| Formula | Symmetry | Method | Real part of the dielectric function at 633 nm | Absorptive part ε$_{2}$ of the complex permittivity for 633 nm light |
|---|---|---|---|---|
| Ba2Sr4Bi3O2 | I4/mmm | r2SCAN+rVV10 | 6.5 | 0.51 |